Computed values

Task: estimate the DFT-PBEsol result for Zr2RuIn (space group P4/mmm) (under 8 GPa).
Answer: lowest optical phonon at the zone centre (negative if imaginary) 96.34 cm⁻¹

Task: estimate the PET-OMat-S (machine-learned potential) result for SrAl2P2 (space group R-3m).
Answer: lowest optical phonon at the zone centre (negative if imaginary) 117.2 cm⁻¹

Task: estimate the PET-MAD-S 1.6+D3(BJ) (machine-learned potential) result for CH5NO2 (space group Pc) (under 2 GPa).
Answer: lowest optical phonon at the zone centre (negative if imaginary) 51.65 cm⁻¹

Task: estimate the DFT-r2SCAN result for Y4BiP2Se (space group P2/m).
Answer: lowest optical phonon at the zone centre (negative if imaginary) 83.81 cm⁻¹

Q: What does DFT-r2SCAN give for HfNi3 (space group Pm-3m) (at the lattice parameters of HfIr3)?
A: The lowest optical phonon at the zone centre (negative if imaginary) is 100.0 cm⁻¹.

Task: estimate the DFT-r2SCAN result for KLa2NbO6 (space group C2/m).
Answer: lowest optical phonon at the zone centre (negative if imaginary) 93.64 cm⁻¹

Q: What does vdW-DF3-opt2 give for Sr2BaBN3 (space group P4/mmm)?
A: The lowest optical phonon at the zone centre (negative if imaginary) is 59.49 cm⁻¹.

Q: What does DFT-PBEsol give for BaSr5SO3Te2 (space group Cm)?
A: The lowest optical phonon at the zone centre (negative if imaginary) is 38.40 cm⁻¹.

Task: estimate the DFT-PBEsol result for ScTiFe4 (space group F-43m) (remark: doubtful).
Answer: lowest optical phonon at the zone centre (negative if imaginary) 191.6 cm⁻¹

Task: estimate the DFT-PBEsol result for Mg4ZnO5 (space group R-3m) (-0.8% biaxial strain in the (0001) plane).
Answer: lowest optical phonon at the zone centre (negative if imaginary) 113.6 cm⁻¹, mean lattice thermal conductivity at 300 K 14.92 W/(m K), lattice thermal conductivity across the c axis at 300 K 18.38 W/(m K), lattice thermal conductivity along the c axis at 300 K 8.011 W/(m K) and mean lattice thermal conductivity at 300 K with a single isotope of each element 15.77 W/(m K)

Task: estimate the vdW-DF2 result for ScKTe2 (space group P-3m1).
Answer: lowest optical phonon at the zone centre (negative if imaginary) 79.16 cm⁻¹

Task: estimate the DFT-r2SCAN result for HgZn2Sn2Te5 (space group Imm2).
Answer: lowest optical phonon at the zone centre (negative if imaginary) -89.65 cm⁻¹